DFT results

r2SCAN predicts that orthorhombic SrLaON (No. 51) has a Sr root mean square displacement (1D RMSD) at 0 K of 0.040 Å, a La root mean square displacement (1D RMSD) at 0 K of 0.035 Å, an O root mean square displacement (1D RMSD) at 0 K of 0.064 Å and a N root mean square displacement (1D RMSD) at 0 K of 0.064 Å.